{"formula": "Ca5In3", "sg": "P-62m", "xc": "r²SCAN", "volume [Å³/atom]": 30}
{"formula": "topaz-type Al2GeO4F2", "case": "nitrogen substituting for oxygen (NO), site 4c at 0.25 0.25 0.96", "xc": "r2SCAN with HSE06 band edges", "remark": "further charges may be stable", "(0/-) level relative to the valence band maximum [eV]": 3.36, "(0/-) level's depth below the conduction band minimum [eV]": 3.11}
{"formula": "ordered Fe3Sn0.5Ge0.5", "sg": "P4/mmm, no. 123", "case": "on the lattice of Fe6GaGe", "xc": "GGA-PBEsol", "min. optical phonon freq. at Γ (imag. as negative) [cm⁻¹]": 134.4}
{"formula": "WCu intermetallic", "sg": "Pmmn, no. 59", "xc": "rSCAN", "remark": "doubtful: it includes the strain energy of another functional's geometry", "E_form [eV atom⁻¹]": 0.4}
{"formula": "Ca1 Ge2 O7 Zr1", "sg": "C2, no. 5", "xc": "HSE", "computed E_g^dir [eV]": 6.00, "computed E_gap with SO coupling [eV]": 6.00}
{"formula": "Y3Au4In7", "sg": "C2/m", "xc": "r²SCAN", "number of electrons in occupied 5p states per In atom": 2.3, "occupied In 5p band centre relative to E_F [eV]": -3.33}
{"formula": "CuAg2Zn3 intermetallic", "sg": "C2/m, no. 12", "xc": "r²SCAN", "reflectivity for light of wavelength 450 nm [%]": 67, "reflectivity for light of wavelength 550 nm [%]": 71, "reflectivity for light of wavelength 633 nm [%]": 76, "reflectivity for light of wavelength 650 nm [%]": 76}
{"formula": "NiGaCr4Se8 (nickel gallium chromium selenide)", "sg": "F-43m, no. 216", "xc": "r²SCAN", "∂E_g/∂p [meV/GPa]": 5.4, "computed bandgap volume deformation potential α_V [eV]": -0.41, "computed V(∂E_g^dir/∂V) [eV]": -0.50, "logarithmic volume derivative of the magnetic moment": 0.58, "bulk modulus [GPa]": 76.1}